Q: What does r2SCAN give for Al2 Ga1 [P-6m2]?
A: The unit-cell volume is 97.92 Å³ and the number of formula units Z is 2.

Task: estimate the PET-MAD-S 1.6 (machine-learned potential) result for Cu1 Mg2 Pt1 [P4/mmm] (remark: doubtful: it relaxed to a cell whose proportions differ from the given one's by over 8%).
Answer: unit cell volume 61.01 Å³, number of formula units Z 1 and volume per atom 15.25 Å³

Q: What does PET-OMat-S (machine-learned potential) give for KScTe2 [R3m]?
A: The unit cell volume (hexagonal axes, Z = 3) is 398.6 Å³.

Q: What does optB88-vdW give for C40 TaSi<sub>2</sub> [P6<sub>4</sub>22]?
A: The unit cell volume (Z = 3) is 133.2 Å³.